{"compound": "ScHfCoZn", "space_group": "P4mm", "method": "r2SCAN+rVV10", "remark": "doubtful: it includes the strain energy of another functional's geometry", "enthalpy of formation [eV/atom]": -0.36}
{"compound": "CdAlIO6", "space_group": "P-31c", "method": "r²SCAN", "energy above hull (E_hull) [meV per atom]": 0.0, "cohesion energy [eV/atom]": 3.98, "ρ_calc [g cm⁻³]": 5.70, "E_form (SOC) [eV/atom]": -1.418}